Simulation summary

When Al1 Ga3 Mg2 Pt4 (space group Pmm2) is calculated with DFT-PBEsol, the cell volume V is 165.5 Å³, the number of formula units Z is 1 and the volume per atom is 16.55 Å³.

When Ga1 I4 Na3 (space group I4/mmm) is calculated with DFT-PBEsol, the cell volume (16 atoms) is 528.0 Å³ and the volume per atom is 33.00 Å³.